DFT results

compound; space group; functional; result; measured
RbMoO2(AsO4); Fddd, #70; r2SCAN; "shear modulus 21.7 GPa; Young's modulus 55.2 GPa; Poisson ratio 0.27; density 4.03 g/cm³; hydrostatic bulk modulus 37.4 GPa; universal anisotropy index 0.80"; -
Sr2Ag12Zn5; R-3m, #166; r2SCAN; "shear modulus 22.3 GPa; Young's modulus 61.0 GPa; Poisson ratio 0.37; density 8.26 g/cm³; hydrostatic bulk modulus 78.5 GPa; universal anisotropy index 0.34"; -
VCo5; Cmmm; r2SCAN; "shear modulus 105 GPa; Young's modulus 265 GPa; Poisson ratio 0.26; density 8.66 g/cm³; hydrostatic bulk modulus 186 GPa; universal anisotropy index 1.6"; -
Na2Te2O5; C2/c; r2SCAN; "shear modulus 19.9 GPa; Young's modulus 50.1 GPa; Poisson ratio 0.26; density 4.63 g/cm³; hydrostatic bulk modulus 32.8 GPa; universal anisotropy index 0.84"; Na2Te2O5 (amorphous): density = 4.2 g/cm³
SrPbSn2; R-3m, #166; r2SCAN; "shear modulus 16 GPa; Young's modulus 43 GPa"; -
Au2P7; C2/m, #12; r2SCAN; "shear modulus 42.9 GPa; Young's modulus 107 GPa; Poisson ratio 0.25; density 5.74 g/cm³; hydrostatic bulk modulus 68.1 GPa; universal anisotropy index 0.73"; -
Ca2CuZn7; P-4m2, #115; r2SCAN; "shear modulus 11.3 GPa; Young's modulus 31.9 GPa; Poisson ratio 0.41; density 5.50 g/cm³; hydrostatic bulk modulus 59.0 GPa; universal anisotropy index 7.0"; -
Mg3Pd4Bi; R-3m, #166; r2SCAN; "shear modulus 32 GPa; Young's modulus 86 GPa"; -